Simulation summary

- MgB2ZrO6 (R-3): PBE volume of the conventional unit cell (hexagonal axes, 30 atoms) 304.9 Å³
- LaAl (#63): PBE volume of the conventional unit cell (16 atoms) 425.0 Å³
- 1T-NiTe2 (P-3m1): PBE+D3(BJ) volume of the conventional unit cell 65.23 Å³, number of formula units Z 1
- LaPd2Bi2 (#11): r2SCAN+rVV10 volume of the conventional unit cell (10 atoms) 245.0 Å³
- ZnPbSi (#194): r²SCAN volume of the conventional unit cell 129.1 Å³, number of formula units Z 2, volume per atom 21.52 Å³
- IrRh3 (#221): PET-OMat-S (machine-learned potential) volume of the conventional unit cell (Z = 1) 56.57 Å³
- Sc2RuAg2 (#139): PET-OMat-S (machine-learned potential) volume of the conventional unit cell (10 atoms) 180.9 Å³
- CdZn3Te4 (P-4m2): HSE12+SOC volume of the conventional unit cell (8 atoms) 243.2 Å³